Simulation summary

L12 Pd3Sn in Pm-3m, No. 221; PBEsol+DMFT; largest lasting moment of a d shell in the paramagnet 0.007 μB; largest instantaneous moment of a d shell 0.673 μB; mass enhancement of the quasiparticles 1.026